Calculated properties

trigonal Ti2Mo (space group P-3m1), constrained to the W2Mo lattice | PBEsol | ρ_ph(300 K) in the ab plane 54.27 micro-ohm cm | phonon resistivity ρ_ph parallel to c at T = 300 K 27.74 micro-ohm cm | λ_e-ph 0.966 | conduction-electron mean free path at 300 K 2.099 nm